DFT results

With r²SCAN, we obtain for ZrCa2F8 in I-42m, no. 121 (remark: has imaginary modes) a static ε_r of 12.3. With r²SCAN and PBEsol+U, we obtain for spinel Sc2MnSe4 a static ε_r of 16.3.